Calculated properties

tetragonal ZnIn<sub>2</sub>SnP<sub>4</sub> [No. 121] / r²SCAN / largest shear thickness coupling k2: 0.0 % / largest clamped film e31f: 0.01 C/m² / largest harvesting figure: 0 GPa
La3MnO6 [Cmc21] / r²SCAN+U and HSE06 / largest shear thickness coupling k2: 0.1 % / largest clamped film e31f: 0.32 C/m² / largest harvesting figure: 0.57 GPa
triclinic AgBiFe<sub>2</sub>O<sub>6</sub>(O<sub>2</sub>) [No. 1] / PBEsol+U / largest shear thickness coupling k2: 10.0 % / largest clamped film e31f: 2.04 C/m² / largest harvesting figure: 9.4 GPa
orthorhombic SrSi<sub>6</sub>N<sub>8</sub> [No. 44] / r²SCAN / largest shear thickness coupling k2: 2.3 % / largest clamped film e31f: 0.91 C/m² / largest harvesting figure: 7.3 GPa
monoclinic ScAl<sub>3</sub>N<sub>4</sub> [No. 8] / r²SCAN / largest shear thickness coupling k2: 15.4 % / largest clamped film e31f: 1.67 C/m² / largest harvesting figure: 25.8 GPa
tetragonal Sr<sub>4</sub>SbAsO [No. 107] / r²SCAN+rVV10 and r²SCAN / largest shear thickness coupling k2: 2.6 % / largest clamped film e31f: 0.33 C/m² / largest harvesting figure: 0.82 GPa
B20 osmium monosilicide / r²SCAN / largest shear thickness coupling k2: 3.4 % / largest clamped film e31f: 1.31 C/m² / largest harvesting figure: 5.8 GPa
monoclinic LaTiTaO<sub>6</sub> [No. 5] / r²SCAN / largest shear thickness coupling k2: 0.1 % / largest clamped film e31f: 0.26 C/m² / largest harvesting figure: 0.25 GPa
ZnGa2S4 [P-42m] / r²SCAN / largest shear thickness coupling k2: 0.5 % / largest clamped film e31f: 0.14 C/m² / largest harvesting figure: 0.23 GPa
orthorhombic SrCo(AsO<sub>4</sub>)(OH) [No. 19] / r²SCAN+U and HSE06 / largest shear thickness coupling k2: 0.3 % / largest clamped film e31f: 0.13 C/m² / largest harvesting figure: 0.21 GPa
tetragonal PdCrSnO<sub>6</sub> [No. 102] / r²SCAN and PBEsol+U / largest shear thickness coupling k2: 1.4 % / largest clamped film e31f: 0.73 C/m² / largest harvesting figure: 2.4 GPa
monoclinic NaCaSiO<sub>3</sub>(OH) [No. 4] / r²SCAN / largest shear thickness coupling k2: 0.2 % / largest clamped film e31f: 0.14 C/m² / largest harvesting figure: 0.34 GPa
tetragonal Zn<sub>2</sub>TeS [No. 115] / r²SCAN / largest shear thickness coupling k2: 0.0 % / largest clamped film e31f: 0.05 C/m² / largest harvesting figure: 0.03 GPa
Li6PS5I [Cc] / r²SCAN / largest shear thickness coupling k2: 6.8 % / largest clamped film e31f: 0.33 C/m² / largest harvesting figure: 1.5 GPa
triclinic hafnium titanate [No. 1] / r²SCAN / largest shear thickness coupling k2: 5.8 % / largest clamped film e31f: 1.12 C/m² / largest harvesting figure: 4.2 GPa
orthorhombic Ba<sub>2</sub>SnSb<sub>2</sub> [No. 36] / r²SCAN+rVV10 and r²SCAN / largest shear thickness coupling k2: 3.3 % / largest clamped film e31f: 0.40 C/m² / largest harvesting figure: 0.95 GPa
tetragonal zinc tin diphosphide [No. 115] / r²SCAN / largest shear thickness coupling k2: 0.0 % / largest clamped film e31f: 0.02 C/m² / largest harvesting figure: 0 GPa
orthorhombic Ag<sub>2</sub>SnTeS<sub>2</sub> [No. 36] / r²SCAN+rVV10 and r²SCAN / largest shear thickness coupling k2: 3.5 % / largest clamped film e31f: 0.41 C/m² / largest harvesting figure: 1.4 GPa
Y2MnO2Se2 [P-4m2] / r²SCAN and HSE06 / largest shear thickness coupling k2: 3.6 % / largest clamped film e31f: 0.49 C/m² / largest harvesting figure: 1.5 GPa
orthorhombic Ca<sub>3</sub>Fe<sub>2</sub>N<sub>4</sub> [No. 44] / r²SCAN and HSE06 / largest shear thickness coupling k2: 8.3 % / largest clamped film e31f: 1.29 C/m² / largest harvesting figure: 13.7 GPa
tetragonal AgAl<sub>3</sub>As<sub>2</sub>Te<sub>2</sub> [No. 115] / r²SCAN+rVV10 and r²SCAN / largest shear thickness coupling k2: 0.0 % / largest clamped film e31f: 0.05 C/m² / largest harvesting figure: 0 GPa
hexagonal K<sub>6</sub>CoSe<sub>4</sub> [No. 186] / r²SCAN+rVV10 and HSE06 / largest shear thickness coupling k2: 10.5 % / largest clamped film e31f: 0.40 C/m² / largest harvesting figure: 2.4 GPa
tetragonal Nb<sub>2</sub>Rh<sub>2</sub>InSb [No. 122] / r²SCAN / largest shear thickness coupling k2: 3.6 % / largest clamped film e31f: 1.04 C/m² / largest harvesting figure: 3.7 GPa
trigonal Mg<sub>2</sub>ZnAs<sub>2</sub> [No. 156] / r²SCAN / largest shear thickness coupling k2: 9.3 % / largest clamped film e31f: 0.96 C/m² / largest harvesting figure: 3.5 GPa